HSE06+BSE gives Be<sub>4</sub>SiC<sub>3</sub>N<sub>8</sub> [C2] a binding energy E<sub>b</sub> of the lowest-energy direct exciton of 0.618 eV and a refractive index at 589 nm including excitonic effects of 2.036.

HSE06+BSE gives C<sub>6</sub>H<sub>16</sub>Al<sub>2</sub>Cl<sub>4</sub>N<sub>2</sub> [P-1] a binding energy E<sub>b</sub> of the lowest-energy direct exciton of 1.707 eV, a lowest dipole-allowed exciton energy of 5.816 eV and a refractive index at 589 nm including excitonic effects of 1.694.

G0W0+BSE predicts that Li<sub>8</sub>TiSnO<sub>8</sub> (lithium titanium tin oxide) [Amm2] has a binding energy E<sub>b</sub> of the lowest-energy direct exciton of 1.512 eV, a lowest dipole-allowed exciton energy of 4.765 eV and a refractive index at 589 nm including excitonic effects of 1.775.

HSE06+BSE gives ScTaO4 [P21/c] a binding energy E<sub>b</sub> of the lowest-energy direct exciton of 0.476 eV and a refractive index at 589 nm including excitonic effects of 2.256.

In experiments on MgH2 (P42/mnm), the refractive index is 1.96 (at 589 nm, greatest principal value). HSE06+BSE gives cotunnite-type magnesium hydride a binding energy E<sub>b</sub> of the lowest-energy direct exciton of 0.360 eV and a refractive index at 589 nm including excitonic effects of 2.495.

Experiment gives unstrained Kr (solid, Fm-3m) an exciton binding energy of 1.5 eV (Frenkel exciton ground state) and a refractive index of 1.346 (at 546.1 nm, solid at the triple point). HSE06+BSE gives krypton [Fm-3m] ((111) plane strained biaxially by +3%) a binding energy E<sub>b</sub> of the lowest-energy direct exciton of 2.089 eV, a lowest dipole-allowed exciton energy of 6.512 eV and a refractive index at 589 nm including excitonic effects of 1.464.

G0W0+BSE gives ScSeF [C2/m] (+2.25% biaxial strain in the (001) plane, other dimensions held) a binding energy E<sub>b</sub> of the lowest-energy direct exciton of 0.374 eV and a refractive index at 589 nm including excitonic effects of 2.533.

Measurements on unstrained SiO2 (quartz) find a refractive index of 1.544 (at 589 nm, single tabulated index). Measurements on unstrained SiO2 (α-quartz, P3121) find an exciton binding energy of 0.6 eV (single crystal, approximate, absorption edge minus first exciton peak). HSE06+BSE gives silica [P6<sub>3</sub>22] (under uniaxial strain of +0.8% in the [0001] direction) a binding energy E<sub>b</sub> of the lowest-energy direct exciton of 1.339 eV and a refractive index at 589 nm including excitonic effects of 1.507.

HSE06+BSE predicts that PbFCl-type gadolinium oxychloride (under uniaxial strain of -3% in the [001] direction) (remark: doubtful) has a binding energy E<sub>b</sub> of the lowest-energy direct exciton of 0.862 eV, a lowest dipole-allowed exciton energy of 5.305 eV and a refractive index at 589 nm including excitonic effects of 2.033.

HSE06+BSE predicts that Si<sub>2</sub>S<sub>3</sub>O [C2] ((010) plane strained biaxially by +2%) has a binding energy E<sub>b</sub> of the lowest-energy direct exciton of 0.568 eV, a lowest dipole-allowed exciton energy of 3.920 eV and a refractive index at 589 nm including excitonic effects of 2.270.

HSE06+BSE gives GeSSe [P2<sub>1</sub>/c] a binding energy E<sub>b</sub> of the lowest-energy direct exciton of 0.578 eV and a refractive index at 589 nm including excitonic effects of 2.580.

G0W0+BSE predicts that Rb3BAs2 [C2/c] (at 3 GPa) has a binding energy E<sub>b</sub> of the lowest-energy direct exciton of 0.690 eV.

G0W0+BSE gives ordered Hf<sub>0.25</sub>Zr<sub>0.5</sub>Ti<sub>0.25</sub>O<sub>2</sub> [C222] a binding energy E<sub>b</sub> of the lowest-energy direct exciton of 0.625 eV, a lowest dipole-allowed exciton energy of 4.317 eV and a refractive index at 589 nm including excitonic effects of 2.177.

HSE06+BSE gives AcGaF<sub>6</sub> (actinium gallium fluoride) [R-3m] (at 4 gigapascals) a binding energy E<sub>b</sub> of the lowest-energy direct exciton of 1.231 eV and a refractive index at 589 nm including excitonic effects of 1.640.

HSE06+BSE predicts that Ba<sub>3</sub>Zr<sub>2</sub>PbO<sub>9</sub> (barium zirconium lead oxide) [P-3m1] ((0001) plane strained biaxially by -2.25%) has a binding energy E<sub>b</sub> of the lowest-energy direct exciton of 0.759 eV, a lowest dipole-allowed exciton energy of 4.552 eV and a refractive index at 589 nm including excitonic effects of 2.258.

HSE06+BSE predicts that Rb<sub>3</sub>YBr<sub>6</sub> (rubidium yttrium bromide) [R-3] has a binding energy E<sub>b</sub> of the lowest-energy direct exciton of 1.777 eV, a lowest dipole-allowed exciton energy of 4.141 eV and a refractive index at 589 nm including excitonic effects of 1.854.

G0W0+BSE predicts that CsZn2BO3Cl2 [R32] (-1.5% biaxial strain in the (0001) plane, other dimensions held) has a binding energy E<sub>b</sub> of the lowest-energy direct exciton of 1.055 eV, a lowest dipole-allowed exciton energy of 6.220 eV and a refractive index at 589 nm including excitonic effects of 1.610.

G0W0+BSE gives C<sub>2</sub>H<sub>8</sub>ClNOGe [P-1] (cell parameters taken from C<sub>2</sub>H<sub>8</sub>ClNOSi) a binding energy E<sub>b</sub> of the lowest-energy direct exciton of 1.659 eV, a lowest dipole-allowed exciton energy of 5.374 eV and a refractive index at 589 nm including excitonic effects of 1.668.

HSE06+BSE gives SnPbSe<sub>4</sub>O<sub>12</sub> [P-1] a binding energy E<sub>b</sub> of the lowest-energy direct exciton of 1.031 eV, a lowest dipole-allowed exciton energy of 2.667 eV and a refractive index at 589 nm including excitonic effects of 2.164.

HSE06+BSE gives silver hexafluoroantimonate [Fm-3m] a binding energy E<sub>b</sub> of the lowest-energy direct exciton of 1.400 eV.

HSE06+BSE gives CaS2C2O6H6 [R-3] (on the lattice of CaS2C2O6F6) a binding energy E<sub>b</sub> of the lowest-energy direct exciton of 1.468 eV and a refractive index at 589 nm including excitonic effects of 1.526.

HSE06+BSE gives Ba<sub>2</sub>ZnO<sub>2</sub>BrCl [Cm] a binding energy E<sub>b</sub> of the lowest-energy direct exciton of 0.894 eV and a refractive index at 589 nm including excitonic effects of 2.013.

HSE06+BSE gives C<sub>4</sub>H<sub>10</sub>N<sub>4</sub>O<sub>2</sub> [P-1] a binding energy E<sub>b</sub> of the lowest-energy direct exciton of 2.135 eV, a lowest dipole-allowed exciton energy of 5.189 eV and a refractive index at 589 nm including excitonic effects of 1.694.

HSE06+BSE gives ilmenite-type NaNbO3 [R-3] a binding energy E<sub>b</sub> of the lowest-energy direct exciton of 1.271 eV, a lowest dipole-allowed exciton energy of 4.551 eV and a refractive index at 589 nm including excitonic effects of 2.118.